{"formula": "Ni2O(SO4)", "sg": "C2/m", "xc": "r2SCAN+U", "net moment per formula unit [μB]": 0.00}
{"formula": "cubic cobalt diselenide", "sg": "Pa-3", "xc": "r²SCAN", "net moment per formula unit [μB]": 1.00}